crystal, space group, method, result
La2CrSbO7, Imma, r2SCAN+U, magnitude of the spin contribution to the chromium magnetic moment in the presence of SOC 2.53 μB; net spin magnetisation including spin-orbit coupling 3.00 μB per formula unit
Ac2OsO6, P2_1/c, r²SCAN, magnitude of the spin contribution to the osmium magnetic moment in the presence of SOC 0.78 μB
Rb2UBrCl6, P1, r2SCAN+U, magnitude of the spin contribution to the uranium magnetic moment in the presence of SOC 1.03 μB; net spin magnetisation including spin-orbit coupling 0.93 μB per formula unit
NiRhCuSn, F-43m, r²SCAN, magnitude of the spin contribution to the nickel magnetic moment in the presence of SOC 0.19 μB; net spin magnetisation including spin-orbit coupling 0.29 μB per formula unit
Na2PbTcCl8, P2/m, r2SCAN+rVV10, magnitude of the spin contribution to the technetium magnetic moment in the presence of SOC 2.00 μB
Hf3TiZn4, P4/mmm, r²SCAN, magnitude of the spin contribution to the titanium magnetic moment in the presence of SOC 0.30 μB
LaNpO2Cl2, P4mm, r2SCAN+U, magnitude of the spin contribution to the neptunium magnetic moment in the presence of SOC 3.28 μB; net spin magnetisation including spin-orbit coupling 3.88 μB per formula unit